Simulation summary

| Compound | Space group | Method | Spin magnetisation [T] |
|---|---|---|---|
| C30H24MnN4O8 | P-1, No. 2 | r²SCAN + spin-orbit coupling | 0.09 |
| Nb3Mn2Fe | P4/mmm | r²SCAN + spin-orbit coupling | 0.15 |
| Cr3CoNi12 | P4/mmm | r²SCAN + spin-orbit coupling | 0.91 |
| Rh2MnCr | P4/mmm, No. 123 | r²SCAN + spin-orbit coupling | 0.15 |
| PtPdNi4 | C2/m, No. 12 | r²SCAN + spin-orbit coupling | 0.64 |
| MnSbSe4 | P2/m, No. 10 | r²SCAN + spin-orbit coupling | 0.22 |
| PaCr2SrO8 | I-4m2, No. 119 | r²SCAN + spin-orbit coupling | 0.07 |
| Ti3WCo2 | P4/mmm | r²SCAN + spin-orbit coupling | 0.17 |
| PtNiMn6 | P4/mmm, No. 123 | r²SCAN + spin-orbit coupling | 0.84 |
| Nb2Co3Rh3 | Pmmm | r²SCAN + spin-orbit coupling | 0.37 |
| PtNi4La | Cmmm, No. 65 | r²SCAN + spin-orbit coupling | 0.23 |
| PtPd2Co2 | Immm, No. 71 | r²SCAN + spin-orbit coupling | 0.88 |